DFT results

crystal	space group	functional	volume of the unit cell [Å³]	number of formula units Z
Ca2FeNbO6	P21/c	DFT (r2SCAN)	233.4	2